Q: What does r²SCAN give for tetragonal LaAu2Zn6 (space group P4/mmm, No. 123)?
A: The energy above hull is 67 meV/atom, the cohesive energy is 2.53 eV/atom, the states at Fermi level is 0.31 per eV per atom, the unenhanced Sommerfeld coefficient is 6.66 mJ/(mol K²), the density is 9.56 g/cm³ and the formation energy with spin-orbit coupling is -0.364 eV/atom.